Task: estimate the r²SCAN result for monoclinic Cr2FePd8 in C2/m, no. 12.
Answer: total magnetization per formula unit 0.00 μ_B

Q: What does DFT-LDA give for rhombohedral nickel(III) fluoride in R-3c, no. 167?
A: The total magnetic moment is 0.99 μB per formula unit.